Simulation summary

InGe2 (space group P-3m1, no. 164) by r2SCAN meta-GGA → cell volume V 887.4 Å³, number of formula units Z 12
BiMgVO5 (space group P21/c) by HSE06 hybrid DFT → cell volume (Z = 4) 446.7 Å³
Ru4Si3Ge (space group R3) by GGA-PBEsol → volume of the unit cell (hexagonal axes) 316.8 Å³, number of atoms in the cell 24
U2PN2 (space group P-3m1, no. 164) by GGA-PBEsol → volume of the conventional unit cell 77.58 Å³, number of atoms in the cell 5
Fe3GaGe2 (space group P6/mmm, no. 191) by PET-OMat-S (machine-learned potential) → volume of the unit cell 86.88 Å³, number of atoms in the cell 6, volume per atom 14.48 Å³
KGeBrF2 (space group P21, no. 4) by r²SCAN+rVV10 → volume of the conventional unit cell (Z = 2) 242.7 Å³
Ti3CdN (space group Pm-3m, no. 221) by r2SCAN meta-GGA → volume of the conventional unit cell (5 atoms) 72.40 Å³
MgZn2F6 (space group P-31m, no. 162) by GGA-PBEsol → volume of the conventional unit cell (9 atoms) 100.7 Å³